Computed values

C14H15N3OS2 in #2 was studied in r2SCAN+rVV10 shifted to the HSE06 gap, where its refractive index at 589 nm (at 32° from a) equals 1.71, its refractive index at 589 nm (at 37° from c) equals 1.97 and its refractive index at 589 nm (at 39° from b) equals 2.01.

Within r2SCAN+U+rVV10 shifted to the HSE06 gap, Na2Ni(C5O5)2·6H2O in #2 is found to have a refractive index at 589 nm (at 21° from a) of 1.48, a refractive index at 589 nm (at 41° from c) of 2.40 and a refractive index at 589 nm (at 49° from c) of 2.46.

BaLaCoO4 in P212121 was studied in r2SCAN+U shifted to the HSE06 gap, where its refractive index at 589 nm (along a) equals 2.17, its refractive index at 589 nm (along b) equals 2.14 and its refractive index at 589 nm (along c) equals 2.15.

PuK2SbTe4 in #10 was studied in r2SCAN+rVV10 shifted to the HSE06 gap, where its refractive index at 589 nm (along b) equals 2.88, its refractive index at 589 nm (perpendicular to the ab plane) equals 2.89 and its refractive index at 589 nm (along a) equals 3.54.

Within r2SCAN+rVV10 shifted to the HSE06 gap, C2H8N2 in #14 is found to have a refractive index at 589 nm (along b) of 1.61, a refractive index at 589 nm (nearly perpendicular to the ab plane) of 1.62 and a refractive index at 589 nm (at 6° from a) of 1.63.

UBaTlSe4 in #107 was studied in r2SCAN+rVV10 shifted to the HSE06 gap, where its refractive index at 589 nm (across c) equals 3.94 and its refractive index at 589 nm (along c) equals 3.33.

VO2 in I4/m was studied in r2SCAN+U shifted to the HSE06 gap, where its refractive index at 589 nm (across c) equals 2.47 and its refractive index at 589 nm (along c) equals 2.44. As measured, VO2 (P21/c) has a refractive index of 2.76 (at 3400 nm).

C16H14IN5 in #4 was studied in r2SCAN+rVV10 shifted to the HSE06 gap, where its refractive index at 589 nm (at 33° from c) equals 1.71, its refractive index at 589 nm (at 20° from a) equals 1.83 and its refractive index at 589 nm (along b) equals 1.90.

ZnLiK2Br5 in #36 was studied in r2SCAN+rVV10 shifted to the HSE06 gap, where its refractive index at 589 nm (along a) equals 1.79, its refractive index at 589 nm (along b) equals 1.78 and its refractive index at 589 nm (along c) equals 1.79.

Within r2SCAN+rVV10 shifted to the HSE06 gap, C16H14N2O2S in P-1 is found to have a refractive index at 589 nm (at 23° from a) of 1.71, a refractive index at 589 nm (at 28° from c) of 1.89 and a refractive index at 589 nm (at 51° from b) of 2.07.

Within r2SCAN+rVV10 shifted to the HSE06 gap, PHSF2 in #14 is found to have a refractive index at 589 nm (at 41° from c) of 1.63, a refractive index at 589 nm (along b) of 1.73 and a refractive index at 589 nm (at 32° from a) of 1.86.

Mn2SrBa4O9 in #150 was studied in r2SCAN+U shifted to the HSE06 gap, where its refractive index at 589 nm (across c) equals 2.12 and its refractive index at 589 nm (along c) equals 2.21.

Within r2SCAN shifted to the HSE06 gap, CuSm2RbS4 in #63 is found to have a refractive index at 589 nm (along a) of 2.55, a refractive index at 589 nm (along b) of 2.44 and a refractive index at 589 nm (along c) of 2.63.

Within r2SCAN+rVV10 shifted to the HSE06 gap, TiTe5 in #8 is found to have a refractive index at 589 nm (at 4° from a) of 3.46, a refractive index at 589 nm (along b) of 3.61 and a refractive index at 589 nm (nearly perpendicular to the ab plane) of 3.99.

CsLu5Se8 in C2/m was studied in r2SCAN+rVV10 shifted to the HSE06 gap, where its refractive index at 589 nm (at 13° from c) equals 2.55, its refractive index at 589 nm (at 27° from a) equals 2.63 and its refractive index at 589 nm (along b) equals 2.69.

Within r2SCAN+rVV10 shifted to the HSE06 gap, Cs2TeI4Cl2 in #139 is found to have a refractive index at 589 nm (across c) of 3.11 and a refractive index at 589 nm (along c) of 2.18.

MnCaSe2 in #164 was studied in r2SCAN shifted to the HSE06 gap, where its refractive index at 589 nm (across c) equals 2.65 and its refractive index at 589 nm (along c) equals 2.66.

Fe2P2O7 in P21/c was studied in r2SCAN+U shifted to the HSE06 gap, where its refractive index at 589 nm (at 22° from a) equals 1.74, its refractive index at 589 nm (at 30° from c) equals 1.75 and its refractive index at 589 nm (along b) equals 1.76.

Within r2SCAN shifted to the HSE06 gap, PdCuNa2F8 in #65 is found to have a refractive index at 589 nm (along a) of 1.61, a refractive index at 589 nm (along b) of 1.54 and a refractive index at 589 nm (along c) of 1.75.

Within r2SCAN shifted to the HSE06 gap, YAlGeO5 in Pbam is found to have a refractive index at 589 nm (along a) of 1.85, a refractive index at 589 nm (along b) of 1.90 and a refractive index at 589 nm (along c) of 1.87.

Within r2SCAN shifted to the HSE06 gap, CsSmSe2O6 in #15 is found to have a refractive index at 589 nm (at 30° from c) of 1.78, a refractive index at 589 nm (at 49° from a) of 1.87 and a refractive index at 589 nm (along b) of 1.89.

AsS2 in #12 was studied in r2SCAN+rVV10 shifted to the HSE06 gap, where its refractive index at 589 nm (perpendicular to the ab plane) equals 3.15, its refractive index at 589 nm (along a) equals 4.75 and its refractive index at 589 nm (along b) equals 5.37.

NbBr2F2 in #71 was studied in r2SCAN+rVV10 shifted to the HSE06 gap, where its refractive index at 589 nm (along a) equals 2.62, its refractive index at 589 nm (along b) equals 1.88 and its refractive index at 589 nm (along c) equals 2.12.

Within r2SCAN+rVV10 shifted to the HSE06 gap, KNaSnS2 in C2/m is found to have a refractive index at 589 nm (perpendicular to the bc plane) of 2.27, a refractive index at 589 nm (along b) of 2.41 and a refractive index at 589 nm (along c) of 2.49.